First-principles data

* rhombohedral ordered Cd0.5Zn0.5Se0.5S0.5 (R3m, No. 160): DFT-HSE06 ΔE_f -0.83 eV/atom
* monoclinic HfSbTe4 (C2/m, No. 12): vdW-DF2 ΔE_f -0.39 eV/atom
* NbPt3 (Pm-3m): DFT-PBEsol ΔE_f -0.54 eV/atom
* BaAgPO4 (I-4): MACE-MPA-0 (machine-learned potential) ΔE_f -2.25 eV/atom